First-principles data

rutile-type O2Si | PET-OMat-S+D3(BJ) (machine-learned potential) | conventional cell volume 47.41 Å³ | number of formula units Z 2
Al4Co3Ru in Im-3m | PBE | conventional cell volume (Z = 2) 194.5 Å³
L12 Ni3Pd in #221 | r2SCAN | conventional cell volume 46.96 Å³ | number of formula units Z 1
Br3CdClK2 in #8 | r2SCAN | conventional cell volume (14 atoms) 440.0 Å³ | volume per atom 31.43 Å³
Ni2Cr2Se5 in C2/m | r2SCAN+rVV10 | conventional cell volume (Z = 4) 648.0 Å³
C3HfTa2 in #164 | PBEsol | conventional cell volume 159.9 Å³ | number of atoms in the cell 12
Al2As3B in #156 | MS2 | conventional cell volume (6 atoms) 119.1 Å³
ordered Ga0.5Al0.5Sb in #115 | r2SCAN | conventional cell volume (4 atoms) 116.7 Å³ | volume per atom 29.17 Å³
B3ScAl2N6 in P31m | LAK | conventional cell volume (12 atoms) 108.1 Å³
hexagonal NTa2 in #162 | optPBE-vdW | conventional cell volume (Z = 3) 122.4 Å³
CdMgSSe2Zn in #5 | PET-OMat-S (machine-learned potential) | conventional cell volume 610.4 Å³ | number of formula units Z 4 | volume per atom 25.44 Å³
F7In2K in #65 | PET-MAD-S 1.6 (machine-learned potential) | conventional cell volume 299.2 Å³ | number of atoms in the cell 20
wurtzite AlP | PET-MAD-S 1.6 (machine-learned potential) | conventional cell volume (Z = 2) 82.38 Å³
ordered In0.125Ga0.875Se0.625S0.375 in #156 | HSE06+D3 | conventional cell volume (16 atoms) 390.3 Å³
Ga2Sr3Zn4 in #12 | r2SCAN | conventional cell volume 434.7 Å³ | number of atoms in the cell 18
Mo2S6W in #8 | SevenNet-l3i5+D3(BJ) (machine-learned potential) | conventional cell volume 311.0 Å³ | number of atoms in the cell 18 | volume per atom 17.28 Å³
AgCu2I4 in #82 | HSE06 | conventional cell volume (Z = 2) 464.7 Å³ | volume per atom 33.19 Å³
Nb8PdSb4Si2 in #121 | r2SCAN | conventional cell volume 549.9 Å³ | number of formula units Z 2
PdSn4 in #68 | PBEsol | conventional cell volume (Z = 4) 471.0 Å³ | volume per atom 23.55 Å³
HV in #66 | r2SCAN+rVV10 | conventional cell volume 62.67 Å³ | number of formula units Z 4
CMo2N3Nb2 in #10 | PBEsol | conventional cell volume (Z = 1) 81.32 Å³ | volume per atom 10.16 Å³
AgFe3Ni2Pt6 in #12 | EAM (force field) | conventional cell volume (24 atoms) 318.0 Å³
K7P4Zr in #31 | r2SCAN+rVV10 | conventional cell volume 738.2 Å³ | number of atoms in the cell 24
SnSr4Te5 in #166 | LDA | conventional cell volume (hexagonal axes) 1028 Å³ | number of atoms in the cell 30 | volume per atom 34.28 Å³
HfMgO3 in #63 | MACE-MPA-0 (machine-learned potential) | conventional cell volume (Z = 4) 226.1 Å³
W3MoSe8 in P-6m2 | rVV10 | conventional cell volume 256.4 Å³ | number of atoms in the cell 12 | volume per atom 21.37 Å³
Al5N4P in I-4m2 | MACE-MPA-0 (machine-learned potential) | conventional cell volume 246.5 Å³ | number of formula units Z 2 | volume per atom 12.33 Å³
In2O7V2 in #12 | r2SCAN+U | conventional cell volume (Z = 2) 294.1 Å³ | volume per atom 13.37 Å³
isoferroplatinum (FePt3) | EAM (force field) (remark: not the ground state) | conventional cell volume (Z = 1) 55.68 Å³
tetragonal O3W in #129 | PET-MAD-S 1.6 (machine-learned potential) | conventional cell volume (8 atoms) 111.1 Å³
half-Heusler GeIrNb | HSE06 | conventional cell volume (Z = 4) 212.0 Å³
Al2InNi3 in #123 | PBEsol | conventional cell volume (6 atoms) 76.74 Å³